crystal & space group & functional & isochoric heat capacity (50 K) [J/(mol K)] & isochoric heat capacity (100 K) [J/(mol K)] & isochoric heat capacity (200 K) [J/(mol K)] & isochoric heat capacity (298 K) [J/(mol K)] & isochoric heat capacity (600 K) [J/(mol K)] & isochoric heat capacity (1000 K) [J/(mol K)] \\
\hline
Sr3FeN3 & P63/m & r²SCAN & 37.1 & 84.0 & 128.1 & 147.0 & 165.9 & 171.5 \\
CuS2O6F2 & P-1 & r2SCAN+rVV10 & 43 & 88 & 143 & 179 & 234 & 257 \\